First-principles data

## trigonal MnCoPd (P3m1)
r²SCAN results
remark: another spin order may be lower
net magnetic moment: 6.21 μB per formula unit

## orthorhombic MoCoRh5In (Pmmm)
HSEsol results
remark: another spin order may be lower
net magnetic moment: 1.3 μB per formula unit

## rhombohedral Bi2CrInO6 (R3)
HSE06 results
remark: another spin order may be lower
magnetic moment per formula unit: 3.0 μB

## orthorhombic Mo2NbVSe8 (Pmm2)
r²SCAN results
remark: another spin order may be lower
magnetic moment: 1.35 μB per formula unit

## rhombohedral Hf6ON (R-3)
r²SCAN results
total spin moment per formula unit: 0.00 μB

## tetragonal BaCuSe2 (P4/nmm)
HSEsol results
net magnetisation: 0.00 μB per formula unit

## ZnTi(BO3)2 (R-3)
HSE06 results
total spin moment: 0.00 μB per formula unit

## PdTeSe (P-3m1)
optB86b-vdW results
total spin moment: 0.00 μB/formula unit

## β-MnS (F-43m)
BEEF-vdW results
remark: in its own antiferromagnetic order
magnetic moment per formula unit: 0.00 μB

## trigonal HfV2SSe5 (P3m1)
r2SCAN+D3(BJ) results
remark: another spin order may be lower
magnetic moment: 2.13 μB/formula unit

## Ac3BiO6 (P3m1)
r²SCAN results
magnetic moment: 0.00 μB/formula unit

## hexagonal Cs2RbAs (P6_3/mmc)
r2SCAN+rVV10 results
magnetic moment: 0.00 μB/formula unit

## orthorhombic ScIrGa (Pnma)
r²SCAN results
magnetic moment per formula unit: 0.00 μB

## cubic W2Co9Ni12B6 (Fm-3m)
PBE results
remark: another spin order may be lower
net magnetic moment: 7.08 μB/formula unit

## monoclinic ZrTiCu2 (Cm)
LDA results
total spin moment per formula unit: 0.00 μB

## orthorhombic Pb5HfCr4O15 (Cmm2)
PBE+U results
net magnetisation: 0.00 μB per formula unit